Simulation summary

With r2SCAN+rVV10, we obtain for RbGe4Nb16Te16 (P4/m, #83) a conventional cell volume of 1060 Å³ and a number of atoms in the cell of 37.